Computed values

formula  symmetry  functional  result
TiCoMoAl  F-43m  PBE  unit cell volume (16 atoms) 231.9 Å³
RbKZn2F6  Fm-3m  PBE  unit cell volume 573.7 Å³; number of formula units Z 4
MgZr2In  Fmmm  r2SCAN  unit cell volume (16 atoms) 349.2 Å³
Ag2ZrTeO6  R-3  PBE0  unit cell volume (hexagonal axes) 367.8 Å³; number of formula units Z 3